Simulation summary

B4O5F2 [No. 12]; r2SCAN+rVV10 (remark: elastically unstable); C11: 17.6 GPa; C12: -1.3 GPa; C13: 17.8 GPa; C22: 504 GPa; C23: 11.3 GPa; C33: 24.4 GPa
Hf2Zr2N3 [No. 12]; DFT-r2SCAN; C46: -4.7 GPa
LiSmEu2O4 [Pnma]; DFT-r2SCAN; C11: 193 GPa; C12: 64.0 GPa; C13: 57.7 GPa; C22: 209 GPa; C23: 47.9 GPa; C33: 177 GPa
PuNi3-type ThFe3; DFT-r2SCAN; C11: 182 GPa; C12: 70.7 GPa; C13: 73.7 GPa; C33: 169 GPa; C44: 40.1 GPa; C14: 9.2 GPa
Y3Ru2Ga4 [No. 12]; DFT-r2SCAN; C46: 8.3 GPa
Mg3Pd [No. 185]; DFT-r2SCAN; C11: 97.5 GPa; C12: 47.3 GPa; C13: 47.3 GPa; C33: 94.1 GPa; C44: 15.9 GPa
Ba2CuO2F2 [No. 139]; DFT-r2SCAN; C11: 166 GPa; C12: 69.0 GPa; C13: 48.6 GPa; C33: 137 GPa; C44: 26.0 GPa; C66: 58.2 GPa
SrCaZnP2 [Cmc21]; DFT-r2SCAN; C44: 25.7 GPa; C55: 37.3 GPa; C66: 37.1 GPa
TiVO4 [No. 31]; r2SCAN+U and HSE06; C44: 70.9 GPa; C55: 36.3 GPa; C66: 62.4 GPa
Ni2SiP [No. 61]; DFT-r2SCAN; C11: 284 GPa; C12: 135 GPa; C13: 110 GPa; C22: 249 GPa; C23: 146 GPa; C33: 254 GPa
Pr2Zr2O7 [Fd-3m]; DFT-r2SCAN; C11: 293 GPa; C12: 115 GPa; C44: 95.3 GPa
ordered GeTe0.5Se0.5 [No. 26]; r2SCAN+rVV10 and r2SCAN; C44: 8.4 GPa; C55: 9.5 GPa; C66: 52.9 GPa